Simulation summary

Cu3POSe3 in Cm, monoclinic; HSE06 + SOC; relaxation-time-normalized electrical conductivity of the undoped crystal at 600 K: 1.3e-05 ×10¹⁸ per Ω m s; relaxation-time-normalized electrical conductivity of the undoped crystal at 900 K: 0.0016 ×10¹⁸ per Ω m s
Au6Cu2Pd in C2/m, monoclinic; DFT (r2SCAN); imaginary part of the interband dielectric function at 3 eV: 8.6; imaginary part of the interband dielectric function at 5 eV: 5.0
GaIr2Sc4 in R-3m, rhombohedral; DFT (r2SCAN); imaginary part of the interband dielectric function at 0.5 eV: 41; imaginary part of the interband dielectric function at 0.75 eV: 39; imaginary part of the interband dielectric function at 1 eV: 28; imaginary part of the interband dielectric function at 1.25 eV: 26; imaginary part of the interband dielectric function at 1.5 eV: 21; imaginary part of the interband dielectric function at 2 eV: 15
H2ClI in Cm, monoclinic; r²SCAN+rVV10; average net Bader charge per H atom: 0.16 e; average net Bader charge per I atom: 0.05 e; average net Bader charge per Cl atom: -0.37 e
MgAg4Ga3 in C2/m; DFT (r2SCAN); bulk resistivity times mean free path along the axis where the product is largest: 10.8 ×10⁻¹⁶ Ω m²
Ga3InNAs3 in P3m1, trigonal; hybrid DFT (HSE06); D(E) averaged from about 0.2 eV below to about 0.2 eV above E_F: 0.074 states/eV per atom
Cu2SrSi in R-3m, rhombohedral; DFT (r2SCAN); modulus of elasticity in shear: 37.4 GPa; elastic modulus (E): 95.2 GPa; Poisson ratio: 0.27; calculated density: 5.16 g cm⁻³; bulk modulus: 66.9 GPa; A_U: 2.5
TcHg2NaO4 in I-4m2, tetragonal; r²SCAN+rVV10 shifted to the HSE06 gap; refractive index in the long-wavelength limit: 2.10; optical dielectric constant: 4.41; refractive index at 589 nm: 2.28; Δn(λ → ∞): 0.034; optical birefringence at 589 nm: 0.090; photon energy hν at the 1 per micron onset of direct absorption: 2.29 eV